DFT results

AgSb(PO4)2 (P-3, no. 147), electrons as charge carriers / r2SCAN with spin–orbit coupling / highest power factor over relaxation time (300 K) 3.0 ×10¹⁰ W/(m K² s) / highest power factor over relaxation time (600 K) 8.1 ×10¹⁰ W/(m K² s) / highest power factor over relaxation time (900 K) 14 ×10¹⁰ W/(m K² s)
SrB2S4 (R-3, no. 148), electrons as charge carriers / HSE06 with spin–orbit coupling / highest power factor over relaxation time (300 K) 17 ×10¹⁰ W/(m K² s) / highest power factor over relaxation time (600 K) 25 ×10¹⁰ W/(m K² s) / highest power factor over relaxation time (900 K) 27 ×10¹⁰ W/(m K² s)
Ca2AlF7 (Pnma, no. 62), p-type conduction / HSE06 with spin–orbit coupling (remark: The holes are so heavy that they may hop rather than move in bands, which the calculation assumes) / highest power factor over relaxation time (300 K) 6.1 ×10¹⁰ W/(m K² s) / highest power factor over relaxation time (600 K) 6.0 ×10¹⁰ W/(m K² s) / highest power factor over relaxation time (900 K) 6.1 ×10¹⁰ W/(m K² s)
Ba2YNbO6 (I4/m, no. 87), p-type conduction / HSE06 with spin–orbit coupling / highest power factor over relaxation time (300 K) 35 ×10¹⁰ W/(m K² s) / highest power factor over relaxation time (600 K) 58 ×10¹⁰ W/(m K² s) / highest power factor over relaxation time (900 K) 68 ×10¹⁰ W/(m K² s)
Sn2Te5 (C2/m, no. 12), p-type conduction / r2SCAN with spin–orbit coupling (remark: The undoped crystal's own electrons and holes change the coefficient by 10 μV/K or more up to 10¹⁸ per cm³ at 300 K, up to 10¹⁹ at 600 K and up to 10¹⁹ at 900 K, and the second set's often at heavier doping and lower temperature too. Those values hang on the gap, and on giving electrons and holes the same relaxation time. r2SCAN usually makes a gap too narrow. HSE06 gives these bands a gap of 0.32 eV) / highest power factor over relaxation time (with a coefficient of at least 100 microvolt per K, 300 K) 3.3 ×10¹⁰ W/(m K² s) / highest power factor over relaxation time (with a coefficient of at least 100 microvolt per K, 600 K) 8.0 ×10¹⁰ W/(m K² s) / highest power factor over relaxation time (with a coefficient of at least 100 microvolt per K, 900 K) 36 ×10¹⁰ W/(m K² s)
TeSe2 (P21, no. 4), electrons as charge carriers / r2SCAN with spin–orbit coupling (remark: The undoped crystal's own electrons and holes change the coefficient by 10 μV/K or more up to 10¹⁹ per cm³ at 900 K, and the second set's often at heavier doping and lower temperature too. Those values hang on the gap, and on giving electrons and holes the same relaxation time. r2SCAN usually makes a gap too narrow. HSE06 gives these bands a gap of 1.25 eV) / highest power factor over relaxation time (with a coefficient of at least 100 microvolt per K, 300 K) 14 ×10¹⁰ W/(m K² s)
LaAsO3 (P21/m, no. 11), p-type conduction / r2SCAN with spin–orbit coupling / highest power factor over relaxation time (with a coefficient of at least 100 microvolt per K, 300 K) 11 ×10¹⁰ W/(m K² s)
GeTe (Pnma, no. 62), p-type conduction / HSE06 with spin–orbit coupling / highest power factor over relaxation time (300 K) 6.2 ×10¹⁰ W/(m K² s) / highest power factor over relaxation time (600 K) 19 ×10¹⁰ W/(m K² s) / highest power factor over relaxation time (900 K) 35 ×10¹⁰ W/(m K² s)
Mg2ZnSe2S (Cmc21, no. 36), electrons as charge carriers / HSE06 with spin–orbit coupling / highest power factor over relaxation time (300 K) 1.9 ×10¹⁰ W/(m K² s) / highest power factor over relaxation time (600 K) 5.1 ×10¹⁰ W/(m K² s) / highest power factor over relaxation time (900 K) 9.1 ×10¹⁰ W/(m K² s)
La2CoAlO6 (R-3, no. 148), electrons as charge carriers / HSE06 with spin–orbit coupling / highest power factor over relaxation time (300 K) 13 ×10¹⁰ W/(m K² s) / highest power factor over relaxation time (600 K) 31 ×10¹⁰ W/(m K² s) / highest power factor over relaxation time (900 K) 45 ×10¹⁰ W/(m K² s)
Ba2HfSe2S2 (I4/mmm, no. 139), p-type conduction / HSE06 with spin–orbit coupling / highest power factor over relaxation time (with a coefficient of at least 100 microvolt per K, 300 K) 14 ×10¹⁰ W/(m K² s)
AuGeAs (C2), electrons / r2SCAN with spin–orbit coupling (remark: The undoped crystal's own electrons and holes change the coefficient by 10 μV/K or more up to 10¹⁹ per cm³ at 600 K and up to 10²⁰ at 900 K, and the second set's often at heavier doping and lower temperature too. Those values hang on the gap, and on giving electrons and holes the same relaxation time. r2SCAN usually makes a gap too narrow. HSE06 gives these bands a gap of 0.46 eV) / highest power factor over relaxation time (with a coefficient of at least 100 microvolt per K, 300 K) 13 ×10¹⁰ W/(m K² s)
In7AlAs8 (F-43m, no. 216), electrons as charge carriers / r2SCAN with spin–orbit coupling (remark: The undoped crystal's own electrons and holes change the coefficient by 10 μV/K or more up to 10¹⁸ per cm³ at 900 K, and the second set's often at heavier doping and lower temperature too. Those values hang on the gap, and on giving electrons and holes the same relaxation time. r2SCAN usually makes a gap too narrow. HSE06 gives these bands a gap of 0.63 eV) / highest power factor over relaxation time (300 K) 0.63 ×10¹⁰ W/(m K² s) / highest power factor over relaxation time (600 K) 1.8 ×10¹⁰ W/(m K² s) / highest power factor over relaxation time (900 K) 3.5 ×10¹⁰ W/(m K² s)
SrNiO3 (P63mc, no. 186), electrons as charge carriers / r2SCAN+U with spin–orbit coupling / highest power factor over relaxation time (300 K) 25 ×10¹⁰ W/(m K² s) / highest power factor over relaxation time (600 K) 38 ×10¹⁰ W/(m K² s) / highest power factor over relaxation time (900 K) 40 ×10¹⁰ W/(m K² s)
SrMg2O3 (Immm, no. 71), p-type conduction / r2SCAN with spin–orbit coupling / highest power factor over relaxation time (300 K) 5.3 ×10¹⁰ W/(m K² s) / highest power factor over relaxation time (600 K) 24 ×10¹⁰ W/(m K² s) / highest power factor over relaxation time (900 K) 43 ×10¹⁰ W/(m K² s)
SrNbO2N (Ima2, no. 46), electrons as charge carriers / HSE06 with spin–orbit coupling / highest power factor over relaxation time (with a coefficient of at least 100 microvolt per K, 300 K) 3.2 ×10¹⁰ W/(m K² s) / highest power factor over relaxation time (with a coefficient of at least 100 microvolt per K, 600 K) 16 ×10¹⁰ W/(m K² s)